According to DFT-r2SCAN, hexagonal rubidium aluminum hydride (Rb3Al2H9) (P63/mmc, hexagonal) has a m* of holes parallel to the (001) plane of 1.9 m0 and a c-axis hole effective mass of 1.9 m0. According to HSE06+D3(BJ), monoclinic PtTi2S4Se2 (C2/m, monoclinic) (using the Sn2PtS4Se2 cell parameters) has a calculated minimum direct energy gap of 0.603 eV. At the r2SCAN+rVV10 with HSE06 band edges level, the Bi_Te defect in rhombohedral bismuth scandium telluride (BiScTe3) (R3m, rhombohedral) (lattice site 3a (0 0 0.39), growth environment most favourable for its incorporation) shows a formation energy (EF = Eg/2) of -0.39 eV. According to DFT-r2SCAN, a random solid solution of B0.033In0.967N (P63mc, hexagonal) has a volume per atom of 15.2 Å³ per atom. At the DFT-HSE06 level, interstitial Ag in amorphous AlN (mean over sites) (remark: this method failed its lab check in oxides; a learned potential made the glass; the carrier often lies away from the defect) shows a trap level Et − Ev (1+/0) of 2.90 eV, a trap depth Ec − Et (1+/0) of 0.61 eV, a trap level Et − Ev (0/1-) of 2.74 eV and a trap depth Ec − Et (0/1-) of 0.77 eV. At the DFT-r2SCAN level, Fe2BiSbO8 (Immm) shows a calculated band-gap energy of 0.65 eV. According to DFT-r2SCAN, orthorhombic HoAsSe (Pnma, orthorhombic) has a bulk modulus B0 of 82 GPa. According to GLLB-SC, zinc-blende CdSe (+2.25% [111] uniaxial strain, lateral dimensions fixed) has a reciprocal of the direction-averaged inverse hole effective mass of 0.243 m0. Experimentally, unstrained CdSe (P63mc) has a hole mass of 0.6 m_e. At the DFT-HSE06 level, rhombohedral Ga2EuAs2O7 (R32, rhombohedral) shows a calculated minimum direct band gap of 2.71 eV. At the DFT-HSE06 level, K2Cd3Te4 (Pnma) shows a calculated minimum direct band gap of 2.36 eV, a calculated band gap including spin-orbit coupling of 2.11 eV and a calculated Eg^dir (with SOC) of 2.11 eV. In the lab, K2Cd3Te4 (phase not stated) shows a band gap of 2.26 eV. At the r2SCAN+rVV10 with HSE06 band edges level, the V_C defect in monoclinic C12H6Li2O4 (P21/c, monoclinic) (defect on 4e at 0.45, 0.23, 0.12, at the chemical potentials of the phases the host would decompose to) shows a formation energy (charge +1, Fermi level at VBM) of 1.03 eV, a formation energy (charge 0, Fermi level at VBM) of 0.62 eV and a formation energy (charge -1, Fermi level at VBM) of 4.75 eV. At the r2SCAN+rVV10 level, sulvanite-type VCu3Te4 (P-43m, cubic) shows a calculated band-gap energy of 0.73 eV.